First-principles data

InLaLi<sub>2</sub>O<sub>4</sub> (space group I-42m) | r2SCAN shifted to the HSE06 gap | energy at which direct absorption first reaches 1 per micrometre 4.73 eV | calculated excess of the optical onset over the energy gap 0.07 eV | energy at which direct absorption first reaches 10 per micrometre 5.12 eV | coefficient of direct absorption for 589 nm light 0.00 per μm | theoretical maximum power conversion efficiency of a 0.5 μm thick solar cell from direct absorption 0.0 %
LaAu2O4 (space group I41/a) | PBEsol | heat of formation -1.4 eV atom⁻¹
Nb<sub>3</sub>Ta<sub>4</sub> (space group P6/mmm), (0001) in-plane biaxial strain of -3.6% | r2SCAN-L | DOS within ~0.2 eV of E<sub>F</sub> 0.825 states/eV per atom | energy difference ΔE with respect to the unstrained lattice 54.10 meV/atom | average in-plane stress (tensile positive) -14.30 GPa
InS (space group P6<sub>3</sub>/mmc) | r2SCAN+rVV10 with independent particles and HSE06's gap, where absorption reaches 1 per μm | absorption onset (α = 1 μm⁻¹) 1.77 eV
In<sub>3</sub>CsSb<sub>2</sub>Te<sub>2</sub> (space group I-4m2) | r2SCAN+rVV10 | heat of formation -0.5 eV atom⁻¹
RuLaSi<sub>3</sub> (110) surface (space group I4mm) | r2SCAN | E<sub>vac</sub> − E<sub>F</sub> 4.2 eV
Zn<sub>4</sub>NiLa (space group P-6m2) | r2SCAN | minimum Ni–Zn interatomic distance 2.57 Å | minimum Zn–Zn interatomic distance 2.57 Å | minimum La–Ni interatomic distance 3.05 Å
MnSiB<sub>2</sub>O<sub>6</sub> (space group R-3) | r2SCAN+U | maximum phonon frequency 1427 cm⁻¹ | frequency of the highest longitudinal optical (LO) mode at the Γ point 1427 cm⁻¹ | arithmetic mean of the phonon frequencies 594 cm⁻¹ | Debye temperature Θ<sub>D</sub> based on the mean phonon frequency ⟨ω⟩ 1139 K | width of the largest phonon bandgap 244 cm⁻¹ | vibrational energy at 0 K 110.4 meV/atom